Computed values

r2SCAN predicts that the (100) facet of Ba2CdAs2 (space group Pm) (remark: may be polar) has a surface energy per unit area of 0.53 J/m^2.
PET-OMat-S (machine-learned potential) predicts that the (100) facet of Co2Pt2Ni3 (space group C2/m) (4.0 Å film) has a surface energy per unit area of 2.27 J/m^2.